Simulation summary

## tetragonal CrIr in #123, cell parameters taken from VIr
GAM results
C12: -111.1 GPa
C13: 113.5 GPa
C33: 295.7 GPa
C44: 185.0 GPa
maximum local spin moment: 2.395 Bohr magnetons
isotropic Poisson ratio (VRH): 0.116

## cubic K3SbSe3 in #198
r2SCAN+rVV10 shifted to the HSE06 gap results
threshold energy for direct absorption of 10 per micrometer: 3.16 eV
absorption coefficient at 589 nm from direct transitions: 0.00 per μm
η_max of an ideal 0.5 μm thick solar cell (direct transitions only): 3.1 %

## orthorhombic FeCo6Al5 in #65
DFT (r2SCAN) results
average Fe vibrational frequency ωav: 236 cm^-1
average Co vibrational frequency ωav: 224 cm^-1
average Al vibrational frequency ωav: 329 cm^-1

## monoclinic YScMg4 in #12
DFT (r2SCAN) results
distance to the convex hull: 41 meV per atom
cohesive energy Ec: 2.54 eV per atom
mass density: 2.61 g/cm³

## tetragonal In2S3 in #141, conduction-band electrons
r2SCAN + spin-orbit coupling results
Seebeck coefficient S at T = 600 K and doping concentration 1e+18 cm⁻³: -374 uV/K
Seebeck coefficient S at T = 600 K and doping concentration 1e+19 cm⁻³: -188 uV/K
Seebeck coefficient S at T = 600 K and doping concentration 1e+20 cm⁻³: -59 uV/K

## monoclinic Ba2Zn2AsPO in #8
DFT (r2SCAN) results
effective hole mass parallel to b: 0.28 m_0
mh* (3° from c*): 1.3 m_0
hole eff. mass (3° from a): 2.3 m_0

## Cmce BaB2Se6(001) on I-42d ZnSnAs2(100)
r2SCAN+rVV10 with HSE06 band edges results
barrier height for holes going from BaB2Se6 to ZnSnAs2: -1.59 eV
barrier height for electrons going from ZnSnAs2 to BaB2Se6: 0.36 eV

## tetragonal GeTe2 in #122
DFT (r2SCAN) results
explicit (electron-phonon) part of the temperature derivative of the energy gap at 300 K: -0.28 meV/K
electron-phonon zero-point renormalization of the band gap (fixed lattice): -38 meV
constant-volume vibrational band-gap renormalisation at 300 K: -104 meV